Simulation summary

Pb2ZnSe3 in I4/mmm was studied in PBE, where its unit cell volume (Z = 2) equals 328.6 Å³.

Within r2SCAN+U, Cr₃O₅ in No. 15 is found to have a cell volume V (32 atoms) of 316.2 Å³.

NbBiO₄ in No. 13 was studied in MACE-MPA-0+D3(BJ) (machine-learned potential), where its unit cell volume (Z = 2) equals 159.8 Å³ and its volume per atom equals 13.32 Å³.

WRu3IrSi5 in P4mm was studied in PBEsol, where its conventional cell volume equals 128.1 Å³ and its number of atoms in the cell equals 10.

Within PBE, SnFeLiO₄ in No. 119 is found to have a conventional cell volume of 162.7 Å³, a number of atoms in the cell of 14 and a volume per atom of 11.62 Å³.

TaNb11 in P2/m was studied in r2SCAN, where its cell volume equals 216.2 Å³ and its number of formula units Z equals 1.

Within PBEsol, Ca₃GeSe₄ in No. 47 is found to have a cell volume of 196.2 Å³ and a number of atoms in the cell of 8.

BeMgC₂N₄ in No. 21 was studied in r2SCAN, where its volume of the conventional unit cell (16 atoms) equals 184.9 Å³.